Q: What does r2SCAN give for half-Heusler YPdBi [F-43m]?
A: The electron effective mass mn* (density of states) is 1.5 m_e, the conduction-band effective DOS at 300 K is 4.6e+19 cm^-3, the energy offset of the second conduction band from the first is 1.02 eV, the mh is 0.20 m_e, the hole DOS mass mdh is 0.57 m_e and the NV (300 K) is 1.1e+19 cm^-3.

Q: What does r²SCAN+U give for Sr2FeGaO5 [Cmc21]?
A: The electron effective mass mn* (density of states) is 5.7 m_e, the conduction-band effective DOS at 300 K is 3.4e+20 cm^-3, the CB1–CB2 separation within the CBM spin channel is 0.00 eV, the mh is 4.8 m_e, the hole DOS mass mdh is 6.5 m_e and the NV (300 K) is 4.2e+20 cm^-3.

Q: What does r²SCAN+rVV10 give for Cs2NaSbBr6 [Fm-3m]?
A: The electron effective mass mn* (density of states) is 1.2 m_e, the conduction-band effective DOS at 300 K is 3.1e+19 cm^-3, the energy offset of the second conduction band from the first is 0.97 eV, the mh is 1.9 m_e, the hole DOS mass mdh is 6.9 m_e and the NV (300 K) is 4.6e+20 cm^-3.

Q: What does r²SCAN+rVV10 give for C₁₂H₉BrCl₂N₂O₄ [#2]?
A: The electron effective mass mn* (density of states) is 9.8 m_e, the conduction-band effective DOS at 300 K is 7.7e+20 cm^-3, the energy offset of the second conduction band from the first is 0.00 eV, the mh is 7.5 m_e, the hole DOS mass mdh is 5.9 m_e and the NV (300 K) is 3.6e+20 cm^-3.

Q: What does r2SCAN give for La₅Y₃O₁₂ [#24]?
A: The electron effective mass mn* (density of states) is 0.66 m_e, the conduction-band effective DOS at 300 K is 1.4e+19 cm^-3, the energy offset of the second conduction band from the first is 0.67 eV, the mh is 2.5 m_e, the hole DOS mass mdh is 2.0 m_e and the NV (300 K) is 7.3e+19 cm^-3.

Task: estimate the r2SCAN result for Li₅NCl₂ [#166].
Answer: electron effective mass mn* (density of states) 1.0 m_e, conduction-band effective DOS at 300 K 2.6e+19 cm^-3, energy offset of the second conduction band from the first 1.82 eV, mh 1.5 m_e, hole DOS mass mdh 4.2 m_e and NV (300 K) 2.2e+20 cm^-3

Task: estimate the r²SCAN+U result for Na2CoGaO4 [R-3m].
Answer: electron effective mass mn* (density of states) 9.6 m_e, conduction-band effective DOS at 300 K 7.5e+20 cm^-3, energy offset of the second conduction band from the first 0.50 eV, mh 4.9 m_e, hole DOS mass mdh 13 m_e and NV (300 K) 1.2e+21 cm^-3

Q: What does r2SCAN give for Na₃Y₂(BO₃)₃ [#38]?
A: The electron effective mass mn* (density of states) is 0.56 m_e, the conduction-band effective DOS at 300 K is 1.1e+19 cm^-3, the energy offset of the second conduction band from the first is 1.52 eV, the mh is 2.7 m_e, the hole DOS mass mdh is 3.0 m_e and the NV (300 K) is 1.3e+20 cm^-3.

Task: estimate the r²SCAN+rVV10 result for Rb₂CaThS₄ [#10].
Answer: electron effective mass mn* (density of states) 0.94 m_e, conduction-band effective DOS at 300 K 2.3e+19 cm^-3, energy offset of the second conduction band from the first 0.96 eV, mh 1.5 m_e, hole DOS mass mdh 1.6 m_e and NV (300 K) 5e+19 cm^-3

Task: estimate the r²SCAN+rVV10 result for C₁₂H₉Cl₃N₂Sn [#2].
Answer: electron effective mass mn* (density of states) 8.8 m_e, conduction-band effective DOS at 300 K 6.6e+20 cm^-3, energy offset of the second conduction band from the first 0.06 eV, mh 3.6 m_e, hole DOS mass mdh 4.6 m_e and NV (300 K) 2.4e+20 cm^-3

Q: What does r²SCAN+rVV10 give for RbK₂MgCl₅ [#71]?
A: The electron effective mass mn* (density of states) is 0.45 m_e, the conduction-band effective DOS at 300 K is 7.6e+18 cm^-3, the energy offset of the second conduction band from the first is 1.51 eV, the mh is 2.3 m_e, the hole DOS mass mdh is 7.9 m_e and the NV (300 K) is 5.6e+20 cm^-3.

Q: What does r²SCAN+rVV10 give for AgGa₅Te₈ [#5]?
A: The electron effective mass mn* (density of states) is 0.16 m_e, the conduction-band effective DOS at 300 K is 1.6e+18 cm^-3, the energy offset of the second conduction band from the first is 0.89 eV, the mh is 0.57 m_e, the hole DOS mass mdh is 0.80 m_e and the NV (300 K) is 1.8e+19 cm^-3.

Q: What does r2SCAN give for Ca2HgF6 [Immm]?
A: The electron effective mass mn* (density of states) is 0.72 m_e, the conduction-band effective DOS at 300 K is 1.5e+19 cm^-3, the energy offset of the second conduction band from the first is 4.59 eV, the mh is 4.0 m_e, the hole DOS mass mdh is 6.3 m_e and the NV (300 K) is 4e+20 cm^-3.

Task: estimate the r²SCAN+rVV10 result for C₁₁H₁₆Cl₂HgN₄ [#2].
Answer: electron effective mass mn* (density of states) 3.1 m_e, conduction-band effective DOS at 300 K 1.4e+20 cm^-3, energy offset of the second conduction band from the first 0.12 eV, mh 23 m_e, hole DOS mass mdh 13 m_e and NV (300 K) 1.1e+21 cm^-3

Task: estimate the r²SCAN+rVV10 result for Pb2SBr2 [Cmcm].
Answer: electron effective mass mn* (density of states) 0.62 m_e, conduction-band effective DOS at 300 K 1.2e+19 cm^-3, energy offset of the second conduction band from the first 0.08 eV, mh 1.0 m_e, hole DOS mass mdh 2.2 m_e and NV (300 K) 8e+19 cm^-3

Q: What does r2SCAN give for α-HC(NH2)2SnI3 [Amm2]?
A: The electron effective mass mn* (density of states) is 0.42 m_e, the conduction-band effective DOS at 300 K is 6.8e+18 cm^-3, the energy offset of the second conduction band from the first is 0.14 eV, the mh is 0.12 m_e, the hole DOS mass mdh is 0.11 m_e and the NV (300 K) is 8.9e+17 cm^-3.

Q: What does r2SCAN give for YZn₃N₃ [#194]?
A: The electron effective mass mn* (density of states) is 0.17 m_e, the conduction-band effective DOS at 300 K is 1.7e+18 cm^-3, the energy offset of the second conduction band from the first is 0.98 eV, the mh is 0.87 m_e, the hole DOS mass mdh is 1.6 m_e and the NV (300 K) is 5.1e+19 cm^-3.

Q: What does r²SCAN+rVV10 give for Li2CaBr4 [C2/m]?
A: The electron effective mass mn* (density of states) is 1.2 m_e, the conduction-band effective DOS at 300 K is 3.4e+19 cm^-3, the energy offset of the second conduction band from the first is 0.32 eV, the mh is 1.5 m_e, the hole DOS mass mdh is 1.9 m_e and the NV (300 K) is 6.7e+19 cm^-3.

Task: estimate the r2SCAN result for Fr₂LiPd₃F₁₂ [#166].
Answer: electron effective mass mn* (density of states) 1.9 m_e, conduction-band effective DOS at 300 K 6.3e+19 cm^-3, CB1–CB2 separation within the CBM spin channel 0.24 eV, energy separation to the opposite-spin conduction band minimum 0.03 eV, mh 1.6 m_e and hole DOS mass mdh 2.1 m_e

Q: What does r2SCAN give for Sm2O2(CN2) [P-3m1]?
A: The electron effective mass mn* (density of states) is 0.88 m_e, the conduction-band effective DOS at 300 K is 2.1e+19 cm^-3, the energy offset of the second conduction band from the first is 1.10 eV, the mh is 3.0 m_e, the hole DOS mass mdh is 7.3 m_e and the NV (300 K) is 4.9e+20 cm^-3.

Q: What does r²SCAN+rVV10 give for Mg₃In₂Se₆ [#146]?
A: The electron effective mass mn* (density of states) is 0.20 m_e, the conduction-band effective DOS at 300 K is 2.3e+18 cm^-3, the energy offset of the second conduction band from the first is 1.79 eV, the mh is 1.2 m_e, the hole DOS mass mdh is 2.1 m_e and the NV (300 K) is 7.4e+19 cm^-3.

Q: What does r²SCAN+rVV10 give for Cu2GaAlTe4 [I-4]?
A: The electron effective mass mn* (density of states) is 0.41 m_e, the conduction-band effective DOS at 300 K is 6.6e+18 cm^-3, the energy offset of the second conduction band from the first is 0.77 eV, the mh is 0.50 m_e, the hole DOS mass mdh is 0.79 m_e and the NV (300 K) is 1.7e+19 cm^-3.

Task: estimate the r²SCAN+U result for Bi₂InCrO₆ [#14].
Answer: electron effective mass mn* (density of states) 0.46 m_e, conduction-band effective DOS at 300 K 7.9e+18 cm^-3, CB1–CB2 separation within the CBM spin channel 1.37 eV, energy separation to the opposite-spin conduction band minimum 0.42 eV, mh 2.5 m_e and hole DOS mass mdh 1.9 m_e

Task: estimate the r2SCAN result for RhF₃ [#62].
Answer: electron effective mass mn* (density of states) 7.4 m_e, conduction-band effective DOS at 300 K 5.1e+20 cm^-3, energy offset of the second conduction band from the first 0.00 eV, mh 3.3 m_e, hole DOS mass mdh 3.2 m_e and NV (300 K) 1.4e+20 cm^-3